First-principles data

Q: What does r2SCAN give for Sr$_2$ScPd$_3$Sn$_4$ [P-4m2, #115]?
A: The formation energy per atom is -0.71 eV atom⁻¹.

Task: estimate the r2SCAN+U result for K$_2$Mn(PO$_4$)$_2$ [P-3, #147].
Answer: formation energy per atom -2.38 eV atom⁻¹

Q: What does RPA@PBEsol give for TaCoAl [P-62m] (remark: doubtful: it includes the strain energy of another functional's geometry)?
A: The formation energy per atom is -0.31 eV atom⁻¹.

Q: What does PBEsol give for Mg$_2$Sc$_2$Cu [I4/mmm, #139]?
A: The formation energy per atom is -0.12 eV atom⁻¹.

Task: estimate the r2SCAN result for LaMg$_2$VN$_4$ [Pmn2$_1$, #31].
Answer: formation energy per atom -1.28 eV atom⁻¹

Q: What does r2SCAN+U give for Cs$_3$Sr$_2$NpO$_6$ [C2/m, #12]?
A: The formation energy per atom is -2.61 eV atom⁻¹.

Task: estimate the PBEsol result for Mg$_3$HfIr$_8$ [P3m1, #156].
Answer: formation energy per atom -0.37 eV atom⁻¹

Q: What does r2SCAN-L give for TiMoCAs [P-6m2, #187]?
A: The formation energy per atom is -0.62 eV atom⁻¹.

Q: What does r2SCAN give for Co$_2$TaGa [Fm-3m, #225]?
A: The formation energy per atom is -0.37 eV atom⁻¹.

Task: estimate the SevenNet-l3i5 (machine-learned potential) result for Sc2MnCuPb4 [Amm2].
Answer: formation energy per atom -0.06 eV atom⁻¹

Task: estimate the r2SCAN result for ZrTi$_2$Au$_6$ [C2/m, #12].
Answer: formation energy per atom -0.44 eV atom⁻¹

Q: What does PBEsol give for BiSbSe$_3$ [C2/m, #12]?
A: The formation energy per atom is 0.00 eV atom⁻¹.